Within r²SCAN, double perovskite MgLa2GeO6 (300 K) is found to have a κph of 3.0 W m⁻¹ K⁻¹, a monoisotopic lattice thermal conductivity of 3.0 W m⁻¹ K⁻¹, a lattice thermal conductivity at a grain size of 100 nm of 2.6 W m⁻¹ K⁻¹, a thermal diffusivity of the lattice of 1.1 mm²/s, a constant-volume heat capacity of 2.76 MJ/(m³ K) and a heat-capacity-weighted anharmonic phonon linewidth as a percentage of frequency of 3.0.
AlLaTe2 (Pm) was studied in HSE06+SOC, where its intrinsic Seebeck coefficient at 300 K with DOS scattering equals 847 uV/K, its intrinsic Seebeck coefficient at 600 K with DOS scattering equals 418 uV/K and its intrinsic Seebeck coefficient at 900 K with DOS scattering equals 274 uV/K.
Ga_Al in Al2O3 (Pna21) (lattice site 4a (0.18 0.35 0.2), growth environment most favourable for its incorporation) was studied in r2SCAN with HSE06 band edges, where its defect formation energy at the valence band maximum (q = 0) equals 0.14 eV, its defect formation energy at the valence band maximum (q = -1) equals 7.08 eV and its defect formation energy at the valence band maximum (q = -2) equals 13.26 eV.
Within MACE-MPA-0 (machine-learned potential), LaSrSb2As2 (Amm2) is found to have a lowest optical phonon frequency at Γ (imaginary shown as negative) of -64.25 1/cm.